Computed values

Formula & Symmetry & Method & Remark & Magnetic moment [μB per formula unit] \\
\hline
FeZnO2 & P-6m2 & vdW-DF-cx & not the ground state & 4.05 \\
bismuth triselenide (Bi2Se3) & P21/m & r2SCAN+rVV10 & - & 0.00 \\
LiTl7Sn8P8S32 & P1 & HSEsol & - & 0.00 \\
Sr3SbBr3 & Pm-3m & r2SCAN+rVV10 & - & 0.00 \\
Pb2Pt3Te2 & Pmmn & r2SCAN+rVV10 & - & 0.00 \\
Heusler Co2MnSi & Fm-3m & LDA & - & 5.00 \\
RbBr2F & P63/mmc & r2SCAN & - & 0.00 \\
NiPd3Ge4 & P21/m & r2SCAN & - & 0.00 \\
lithium tetrathiophosphate (Li3PS4) & Pmn21 & r2SCAN+rVV10 & - & 0.00 \\
VTiC2 & R-3m & r2SCAN & - & 0.00 \\
Ni5Co3Nb3 & Cm & PBE & - & 0.39 \\
CuKO & Cmcm & rev-vdW-DF2 & - & 0.00 \\
W2PbSrO8 & I-4 & r2SCAN+rVV10 & - & 0.00 \\
Ti2CaCN2 & P-3m1 & r2SCAN & - & 0.00 \\
Co3Cs2N2S & P6/mmm & LDA & another spin order may be lower & 3.00 \\
Cr4Co3O6F6 & I-43m & PBE+U & another spin order may be lower & 21.00 \\